Computed values

## SrMg3In9 in No. 12
r2SCAN results
energy above the hull (EAH): 45 meV atom⁻¹
E_coh: 2.37 eV per atom
total density of states (TDOS) at EF: 0.40 per eV per atom
Sommerfeld constant without mass enhancement: 12.1 mJ/(mol K²)
density: 5.91 g/cm³

## Ti2NiIr in Fmmm
r2SCAN results
energy above the hull (EAH): 48 meV atom⁻¹
E_coh: 5.95 eV per atom
total density of states (TDOS) at EF: 0.93 per eV per atom
Sommerfeld constant without mass enhancement: 8.72 mJ/(mol K²)
density: 10.06 g/cm³
E_form (SOC): -0.662 eV per atom